Computed values

monoclinic Rb6Au5Cl [C2/m] / r²SCAN / conventional cell volume (Z = 2) 985.2 Å³
Hg(IO3)2 [P21] / r²SCAN+rVV10 / conventional cell volume 263.7 Å³ / number of atoms in the cell 18 / volume per atom 14.65 Å³
monoclinic Ga3Al3AsP5 [Cm] / r²SCAN / conventional cell volume 499.1 Å³ / number of atoms in the cell 24 / volume per atom 20.80 Å³
M'-YTaO4 [P2/c] / PBEsol / conventional cell volume (12 atoms) 145.3 Å³
monoclinic Ac2Cu2O5 [C2/m] / r²SCAN+U / conventional cell volume (18 atoms) 276.3 Å³
orthorhombic Pb5ZnS4Se2 [Amm2] / rev-vdW-DF2 / conventional cell volume 621.7 Å³ / number of formula units Z 2 / volume per atom 25.90 Å³
tetragonal Pd2InAl [P4/mmm] / r²SCAN / conventional cell volume 63.34 Å³ / number of formula units Z 1
tetragonal Ti2NbCu [P4/mmm] / PBE / conventional cell volume 64.24 Å³ / number of formula units Z 1
CaMgSi2O6 diopside / HSE06 / conventional cell volume 443.2 Å³ / number of atoms in the cell 40 / volume per atom 11.08 Å³
rhombohedral SrCa2Ga3Ge3H3 [R3] / PBEsol / conventional cell volume (hexagonal axes, Z = 3) 630.1 Å³
In4NP3 [R3m] / r²SCAN+D3(BJ)-ATM / conventional cell volume (hexagonal axes) 548.5 Å³ / number of formula units Z 3
orthorhombic La3YSb2 [Immm] / r²SCAN+rVV10 / conventional cell volume 382.7 Å³ / number of formula units Z 2
tetragonal Fe4CoPd15 [P4/mmm] / r²SCAN / conventional cell volume (20 atoms) 287.2 Å³
monoclinic Na4CdH6 [Cc] / r²SCAN / conventional cell volume 713.2 Å³ / number of formula units Z 4
monoclinic BaSr2Fe2Si4O14 [C2] / PBEsol / conventional cell volume 581.1 Å³ / number of formula units Z 2
orthorhombic RbP2N3S [Pma2] / r²SCAN+rVV10 / conventional cell volume 220.2 Å³ / number of formula units Z 2
beta-brass (CuZn) [Pm-3m] / SevenNet-l3i5 (machine-learned potential) / conventional cell volume (2 atoms) 25.93 Å³
cubic perovskite KCdF3 / PBEsol / conventional cell volume (Z = 1) 84.03 Å³
tetragonal YAgTe2 [P-42_1m] / optB88-vdW / conventional cell volume 240.4 Å³ / number of formula units Z 2 / volume per atom 30.05 Å³
monoclinic Sn2TeS2 [C2/m] / rev-vdW-DF2 / conventional cell volume 522.5 Å³ / number of formula units Z 4
orthorhombic Cd2ZnTe2S [Cmc2_1] / r²SCAN+rVV10 / conventional cell volume (Z = 4) 689.8 Å³
orthorhombic TbMoSi [Pmmn] / r²SCAN / conventional cell volume (Z = 2) 116.9 Å³
trigonal Pb2GeSe2Te [P3m1] / LDA / conventional cell volume (Z = 1) 161.3 Å³
trigonal Li3SiTe3 [P-31m] / r²SCAN+rVV10 / conventional cell volume 385.8 Å³ / number of atoms in the cell 14